DFT results

Compound  Symmetry  System  Functional  Remark  Result
Ca2ScRh7As3  I-4m2, no. 119  -  r²SCAN  -  EFG Vzz (Ca) -0.53 ×10²¹ V/m²; (Vxx − Vyy)/Vzz at the Ca site 0.04; absolute value of the nuclear quadrupole coupling constant of calcium 0.527 MHz; frequency of the uppermost Ca NQR line 0.113 MHz
SrAs  P-62m  -  HSE06 with spin–orbit coupling  -  Seebeck coefficient Sa of the undoped material at 300 K 231 μV K⁻¹; Seebeck coefficient Sa of the undoped material at 600 K 198 μV K⁻¹; Seebeck coefficient Sa of the undoped material at 900 K 205 μV K⁻¹; undoped c-axis Seebeck coefficient at 300 K -735 μV K⁻¹; undoped c-axis Seebeck coefficient at 600 K -449 μV K⁻¹; undoped c-axis Seebeck coefficient at 900 K -362 μV K⁻¹
C15H11NOS2  P-1, no. 2  -  r²SCAN+rVV10  -  cell volume per atom 10.5 A^3/atom
germanium (100) [Fd-3m] deposited on potassium lanthanum sulfide (10-14) [R-3m]  -  -  r²SCAN+rVV10  -  work of interfacial separation 0.65 J m⁻²; shortest film–substrate distance 2.38 Å
NiV2O6·4H2O  C2/c, no. 15  -  HSE  -  computed band gap Eg 3.99 eV
LaCo2PN  Cmcm, no. 63  -  r²SCAN  -  ⟨q_Bader⟩(La) 1.72 e; ⟨q_Bader⟩(Co) 0.35 e; ⟨q_Bader⟩(P) -0.89 e; ⟨q_Bader⟩(N) -1.52 e
C7H8N4S  P21  -  r²SCAN+D3(BJ)  doubtful: the cell isn't fully relaxed  harmonic mean of the directional hole effective masses 3.582 m_0
Ac2Zr2O7  Fd-3m, no. 227  evaluated at temperature T = 300 K  r²SCAN  -  frequency ω at which the normalized cumulative κL reaches 50% 53 1/cm; frequency ω at which the normalized cumulative κL reaches 90% 231 1/cm
CdZnSn2As4  I-4  -  r²SCAN with spin–orbit coupling  The undoped crystal's own electrons and holes change the coefficient by 10 μV/K or more up to 10¹⁸ per cm³ at 300 K, up to 10¹⁹ at 600 K and up to 10²⁰ at 900 K, and the second set's often at heavier doping and lower temperature too. Those values, of which some even have their sign reversed, hang on the gap, and on giving electrons and holes the same relaxation time. r2SCAN usually makes a gap too narrow. HSE06 gives these bands a gap of 0.45 eV  intrinsic Seebeck coefficient at 300 K with DOS scattering -87 μV K⁻¹; intrinsic Seebeck coefficient at 600 K with DOS scattering -36 μV K⁻¹; intrinsic Seebeck coefficient at 900 K with DOS scattering -26 μV K⁻¹
rock-salt PrP  -  -  r²SCAN+rVV10  -  unscreened plasma frequency 1.79 eV; rms electron group velocity at EF 6.24 ×10⁵ m/s; ρλ 97.8 ×10⁻¹⁶ Ω m²
LaKF4  P4/mmm, no. 123  using the LaAgF4 cell parameters  DD-r²SCANH  -  computed band gap Eg 12.33 eV
W2AlB2  P4/mbm, no. 127  -  r²SCAN  -  real dielectric function ε1(633 nm) 13; imaginary dielectric function ε2(633 nm) 13
Na2Li(NH2)3  P42/m  interstitial Na  r²SCAN with HSE06 band edges  -  (0/1+) defect level above the top of the valence band 3.96 eV; (0/1+) defect level below the bottom of the conduction band 0.03 eV
MgPd3  P63/mmc  -  r²SCAN  -  spectral width of the hyperbolic regime 0.00 eV; average interband ε₂ between 800 and 2500 nm 34
Sr2FeRhO6  R-3, no. 148  -  r²SCAN+U  may be too low, without LO-TO splitting  high-frequency edge of the phonon DOS 739 1/cm
Sr3MgZn2  P4/mmm, no. 123  -  r²SCAN  -  G 16.4 GPa; Young's modulus of elasticity 40.3 GPa; Poisson's ratio 0.23; density ρ 3.65 g/cm3; K 24.8 GPa; universal elastic anisotropy (AU) 0.53
zircon-type TbAsO4  -  p-type carriers  HSE  -  Seebeck coefficient S at T = 300 K and doping concentration 1e+18 cm⁻³ 762 μV K⁻¹; Seebeck coefficient S at T = 300 K and doping concentration 1e+19 cm⁻³ 564 μV K⁻¹; Seebeck coefficient S at T = 300 K and doping concentration 1e+20 cm⁻³ 368 μV K⁻¹; Seebeck coefficient S at T = 300 K and doping concentration 1e+21 cm⁻³ 183 μV K⁻¹
CsVH2Cl8  C2/m, no. 12  -  r²SCAN+rVV10  -  n(Cs 5p) per atom summed over filled states 6.0; centroid of the occupied Cs 5p PDOS (E_VBM = 0) -6.30 eV; n(V 3d) per atom summed over filled states 3.4; centroid of the occupied V 3d PDOS (E_VBM = 0) -3.16 eV; n(H 1s) per atom summed over filled states 0.4; centroid of the occupied H 1s PDOS (E_VBM = 0) -5.40 eV
calcium metaniobate (010) [Pbcn] on indium niobate (110) [P2/c]  -  -  r²SCAN+rVV10 with HSE06 band edges  -  valence band step from the substrate to the film -0.86 eV; conduction band step from the substrate to the film -0.44 eV
Sr2Ca3Pd2  C2/m, no. 12  -  r²SCAN  -  L* (CIELAB colour) 83; a* -1; CIELAB b* 18; colour coordinate C* (CIELAB) 18
Zn2SnGeP4  I-4, no. 82  -  r²SCAN  -  root-mean-square displacement of Zn along one axis at 298 K 0.097 Å; root-mean-square displacement of Sn along one axis at 298 K 0.084 Å; root-mean-square displacement of Ge along one axis at 298 K 0.081 Å; root-mean-square displacement of P along one axis at 298 K 0.083 Å
Sr2Ni3RhSb4  P-4m2, no. 115  -  r²SCAN  -  DOS at the Fermi level (SOC included) 0.63 per eV per atom
CaAu4ZnAl2  R-3m, no. 166  -  r²SCAN  -  real dielectric function ε1(633 nm) -13; imaginary dielectric function ε2(633 nm) 15
half-Heusler TiPdSn  -  -  r²SCAN+rVV10  -  bulk elastic modulus 136 GPa